Task: estimate the revPBE result for SrCaFeNbO₆ (space group F4̄3m, cubic) (remark: other calculations of this phase find no net moment).
Answer: total magnetic moment per formula unit 1.0 μB

Task: estimate the r2SCAN+U+rVV10 result for Tl2VCl4 (space group I4/mmm).
Answer: magnetic moment per formula unit 0.00 μB